1. ordered Hf0.5Zr0.5O2 in I41md, temperature: 300 K: r²SCAN median free path (heat carriers) 1.4 nm, median speed (heat carriers) 3.7 km/s, median lifetime (heat carriers) 0.42 ps
2. rhombohedral CrSiTe3 in R-3, temperature: 300 K: r²SCAN+rVV10 median free path (heat carriers) 100 nm, median speed (heat carriers) 2.0 km/s, median lifetime (heat carriers) 43 ps
3. trigonal CaSr2S3 in P-3m1, temperature: 300 K: r²SCAN+rVV10 median free path (heat carriers) 37 nm, median speed (heat carriers) 2.7 km/s, median lifetime (heat carriers) 13 ps
4. orthorhombic GaLa3O6 in Cmc21, temperature: 300 K: r²SCAN median free path (heat carriers) 44 nm, median speed (heat carriers) 2.6 km/s, median lifetime (heat carriers) 13 ps
5. KLaP2S6 in P21/c, at 600 K: r²SCAN median free path (heat carriers) 10 nm, median speed (heat carriers) 2.1 km/s, median lifetime (heat carriers) 4.6 ps
6. monoclinic AuFrSiS3 in C2/m, temperature: 600 K: r²SCAN+rVV10 median free path (heat carriers) 3.9 nm, median speed (heat carriers) 1.2 km/s, median lifetime (heat carriers) 3.7 ps
7. Yb2O2(CN2) in P-3m1, at 300 K: r²SCAN median free path (heat carriers) 30 nm, median speed (heat carriers) 2.6 km/s, median lifetime (heat carriers) 12 ps
8. tetragonal ordered BeGe0.5Si0.5N2 in I-4, temperature: 300 K: r²SCAN median free path (heat carriers) 240 nm, median speed (heat carriers) 5.4 km/s, median lifetime (heat carriers) 42 ps